Calculated properties

crystal; symmetry; method; result
MoGa5; R-3c; r2SCAN meta-GGA; "elastic stiffness C11 164 GPa; elastic stiffness C12 44.0 GPa; elastic stiffness C13 91.2 GPa; elastic stiffness C33 260 GPa; elastic stiffness C44 67.6 GPa; elastic stiffness C14 -13.5 GPa"
Ge4Te9; Pca2_1; r2SCAN+rVV10; "elastic stiffness C11 48.5 GPa; elastic stiffness C12 10.0 GPa; elastic stiffness C13 4.8 GPa; elastic stiffness C22 35.7 GPa; elastic stiffness C23 6.0 GPa; elastic stiffness C33 15.9 GPa"
ScPdCu4; F-43m; r2SCAN meta-GGA; "elastic stiffness C11 224 GPa; elastic stiffness C12 110 GPa; elastic stiffness C44 51.6 GPa"
La2Cu2SnGe; P-6m2; r2SCAN meta-GGA; "elastic stiffness C11 151 GPa; elastic stiffness C12 52.8 GPa; elastic stiffness C13 50.7 GPa; elastic stiffness C33 94.5 GPa; elastic stiffness C44 44.7 GPa"
Sr2AuZn4Ge3; P-4m2; r2SCAN meta-GGA; "elastic stiffness C11 113 GPa; elastic stiffness C12 32.8 GPa; elastic stiffness C13 51.5 GPa; elastic stiffness C33 119 GPa; elastic stiffness C44 28.3 GPa; elastic stiffness C66 30.8 GPa"
CaV3O8; C2/m; r2SCAN+U; "elastic stiffness C11 93.4 GPa; elastic stiffness C12 54.7 GPa; elastic stiffness C13 33.8 GPa; elastic stiffness C22 198 GPa; elastic stiffness C23 63.1 GPa; elastic stiffness C33 108 GPa"
Sr2Rh2Si; C2/c; r2SCAN meta-GGA; elastic stiffness C46 5.2 GPa
Ca5Al2P6; Pbam; r2SCAN meta-GGA; "elastic stiffness C11 138 GPa; elastic stiffness C12 21.9 GPa; elastic stiffness C13 27.7 GPa; elastic stiffness C22 118 GPa; elastic stiffness C23 38.7 GPa; elastic stiffness C33 135 GPa"
Y2PtGeSi; C2/m; r2SCAN meta-GGA; elastic stiffness C46 10.0 GPa
Na2CS3 (sodium thiocarbonate); C2/c; r2SCAN meta-GGA; elastic stiffness C46 3.3 GPa
La4Pt3Sn; Pmm2; r2SCAN meta-GGA; "elastic stiffness C44 28.6 GPa; elastic stiffness C55 13.3 GPa; elastic stiffness C66 34.1 GPa"
GeB3; Imma; r2SCAN meta-GGA; "elastic stiffness C44 116 GPa; elastic stiffness C55 137 GPa; elastic stiffness C66 129 GPa"
Y2Sc5; C2/m; r2SCAN meta-GGA; "elastic stiffness C11 79.7 GPa; elastic stiffness C12 37.9 GPa; elastic stiffness C13 21.6 GPa; elastic stiffness C22 69.9 GPa; elastic stiffness C23 36.3 GPa; elastic stiffness C33 90.5 GPa"
Zr3BS2; C2/m; r2SCAN meta-GGA; "elastic stiffness C44 98.0 GPa; elastic stiffness C55 101 GPa; elastic stiffness C66 82.7 GPa; elastic stiffness C15 -27.2 GPa; elastic stiffness C25 29.7 GPa; elastic stiffness C35 2.2 GPa"
K2CuCl3 (potassium trichlorocuprate(I)); Pnma; r2SCAN+rVV10; "elastic stiffness C44 12.9 GPa; elastic stiffness C55 15.5 GPa; elastic stiffness C66 11.3 GPa"
TiTaSbO6; P-1; r2SCAN meta-GGA; "elastic stiffness C44 67.1 GPa; elastic stiffness C55 68.5 GPa; elastic stiffness C66 79.5 GPa; elastic stiffness C14 -0.5 GPa; elastic stiffness C15 3.6 GPa; elastic stiffness C16 -2.7 GPa"